HgP2 (space group Pna21) by DFT (r2SCAN) -> root-mean-square displacement of Hg along one axis at 298 K 0.130 Å, root-mean-square displacement of P along one axis at 298 K 0.093 Å
Cs2Zr(IO3)6 (space group R-3, No. 148) by DFT (r2SCAN) -> root-mean-square displacement of Cs along one axis at 298 K 0.132 Å, root-mean-square displacement of Zr along one axis at 298 K 0.098 Å, root-mean-square displacement of I along one axis at 298 K 0.105 Å, root-mean-square displacement of O along one axis at 298 K 0.143 Å
Cd2OTe (space group I-42d, No. 122) by DFT (r2SCAN) -> root-mean-square displacement of Cd along one axis at 298 K 0.132 Å, root-mean-square displacement of O along one axis at 298 K 0.107 Å, root-mean-square displacement of Te along one axis at 298 K 0.123 Å
ordered Ba0.5Sr1.5Ge (space group Pmc2_1, No. 26) by DFT (r2SCAN) -> root-mean-square displacement of Ba along one axis at 298 K 0.134 Å, root-mean-square displacement of Sr along one axis at 298 K 0.132 Å, root-mean-square displacement of Ge along one axis at 298 K 0.122 Å
delafossite AgScO2 by DFT (r2SCAN) -> root-mean-square displacement of Ag along one axis at 298 K 0.111 Å, root-mean-square displacement of Sc along one axis at 298 K 0.075 Å, root-mean-square displacement of O along one axis at 298 K 0.078 Å
Ba2SrY2Cu2PtO10 (space group C2/m, No. 12) by DFT (r2SCAN) -> root-mean-square displacement of Ba along one axis at 298 K 0.093 Å, root-mean-square displacement of Sr along one axis at 298 K 0.082 Å, root-mean-square displacement of Y along one axis at 298 K 0.066 Å, root-mean-square displacement of Cu along one axis at 298 K 0.073 Å, root-mean-square displacement of Pt along one axis at 298 K 0.058 Å, root-mean-square displacement of O along one axis at 298 K 0.086 Å
Sr3Sc(BO3)3 (space group R-3, No. 148) by DFT (r2SCAN) -> root-mean-square displacement of Sr along one axis at 298 K 0.084 Å, root-mean-square displacement of Sc along one axis at 298 K 0.069 Å, root-mean-square displacement of B along one axis at 298 K 0.077 Å, root-mean-square displacement of O along one axis at 298 K 0.092 Å
gallium(II) sulfide (space group R-3m, No. 166) by r2SCAN+rVV10 -> root-mean-square displacement of Ga along one axis at 298 K 0.100 Å, root-mean-square displacement of S along one axis at 298 K 0.099 Å
Sr2ZnMnO2S2 (space group P3m1, No. 156) by DFT (r2SCAN) -> root-mean-square displacement of Sr along one axis at 298 K 0.098 Å, root-mean-square displacement of Zn along one axis at 298 K 0.106 Å, root-mean-square displacement of Mn along one axis at 298 K 0.104 Å, root-mean-square displacement of O along one axis at 298 K 0.099 Å, root-mean-square displacement of S along one axis at 298 K 0.098 Å
Mn3Fe2Ge3O12 garnet by r2SCAN+U -> root-mean-square displacement of Mn along one axis at 298 K 0.103 Å, root-mean-square displacement of Fe along one axis at 298 K 0.070 Å, root-mean-square displacement of Ge along one axis at 298 K 0.067 Å, root-mean-square displacement of O along one axis at 298 K 0.090 Å
CaSc2O4 (space group Cmcm) by DFT (r2SCAN) -> root-mean-square displacement of Ca along one axis at 298 K 0.078 Å, root-mean-square displacement of Sc along one axis at 298 K 0.063 Å, root-mean-square displacement of O along one axis at 298 K 0.072 Å
defect chalcopyrite zinc gallium telluride (space group I-4, No. 82) by r2SCAN+rVV10 -> root-mean-square displacement of Zn along one axis at 298 K 0.123 Å, root-mean-square displacement of Ga along one axis at 298 K 0.112 Å, root-mean-square displacement of Te along one axis at 298 K 0.108 Å
ZrFeSi (space group Pnma, No. 62) by DFT (r2SCAN) -> root-mean-square displacement of Zr along one axis at 298 K 0.060 Å, root-mean-square displacement of Fe along one axis at 298 K 0.068 Å, root-mean-square displacement of Si along one axis at 298 K 0.067 Å
kesterite copper zinc silicon selenide by DFT (r2SCAN) -> root-mean-square displacement of Cu along one axis at 298 K 0.127 Å, root-mean-square displacement of Zn along one axis at 298 K 0.112 Å, root-mean-square displacement of Si along one axis at 298 K 0.088 Å, root-mean-square displacement of Se along one axis at 298 K 0.094 Å
yttrium oxide (space group R-3c, No. 167) by DFT (r2SCAN) -> root-mean-square displacement of Y along one axis at 298 K 0.066 Å, root-mean-square displacement of O along one axis at 298 K 0.079 Å
sodium diselenide (space group P6_3/mmc, No. 194) by r2SCAN+rVV10 -> root-mean-square displacement of Na along one axis at 298 K 0.151 Å, root-mean-square displacement of Se along one axis at 298 K 0.135 Å
VNiP (space group Pnma) by DFT (r2SCAN) -> root-mean-square displacement of V along one axis at 298 K 0.065 Å, root-mean-square displacement of Ni along one axis at 298 K 0.065 Å, root-mean-square displacement of P along one axis at 298 K 0.060 Å
monoclinic potassium chlorate by DFT (r2SCAN) -> root-mean-square displacement of K along one axis at 298 K 0.156 Å, root-mean-square displacement of Cl along one axis at 298 K 0.150 Å, root-mean-square displacement of O along one axis at 298 K 0.186 Å
Mn2VSbO6 (space group P2_1/c, No. 14) by r2SCAN+U -> root-mean-square displacement of Mn along one axis at 298 K 0.082 Å, root-mean-square displacement of V along one axis at 298 K 0.059 Å, root-mean-square displacement of Sb along one axis at 298 K 0.054 Å, root-mean-square displacement of O along one axis at 298 K 0.081 Å
alpha-barium pentafluoroaluminate by DFT (r2SCAN) -> root-mean-square displacement of Ba along one axis at 298 K 0.092 Å, root-mean-square displacement of Al along one axis at 298 K 0.083 Å, root-mean-square displacement of F along one axis at 298 K 0.111 Å
Sr4Sb6O19 (space group I23, No. 197) by DFT (r2SCAN) -> root-mean-square displacement of Sr along one axis at 298 K 0.095 Å, root-mean-square displacement of Sb along one axis at 298 K 0.060 Å, root-mean-square displacement of O along one axis at 298 K 0.085 Å
nickel monoboride (space group Pnma, No. 62) by DFT (r2SCAN) -> root-mean-square displacement of Ni along one axis at 298 K 0.065 Å, root-mean-square displacement of B along one axis at 298 K 0.067 Å
A-site-ordered spinel LiFeCr4O8 by r2SCAN+U -> root-mean-square displacement of Li along one axis at 298 K 0.096 Å, root-mean-square displacement of Fe along one axis at 298 K 0.062 Å, root-mean-square displacement of Cr along one axis at 298 K 0.058 Å, root-mean-square displacement of O along one axis at 298 K 0.068 Å
Nb4Co2N (space group Fd-3m, No. 227) by DFT (r2SCAN) -> root-mean-square displacement of Nb along one axis at 298 K 0.060 Å, root-mean-square displacement of Co along one axis at 298 K 0.075 Å, root-mean-square displacement of N along one axis at 298 K 0.063 Å
C2H2N8O3Pb (space group C2/c, No. 15) by r2SCAN+rVV10 -> root-mean-square displacement of Pb along one axis at 298 K 0.116 Å, root-mean-square displacement of C along one axis at 298 K 0.103 Å, root-mean-square displacement of O along one axis at 298 K 0.137 Å, root-mean-square displacement of N along one axis at 298 K 0.117 Å, root-mean-square displacement of H along one axis at 298 K 0.187 Å
RbAlSiO4 (space group Pna2_1, No. 33) by DFT (r2SCAN) -> root-mean-square displacement of Rb along one axis at 298 K 0.147 Å, root-mean-square displacement of Al along one axis at 298 K 0.081 Å, root-mean-square displacement of Si along one axis at 298 K 0.079 Å, root-mean-square displacement of O along one axis at 298 K 0.116 Å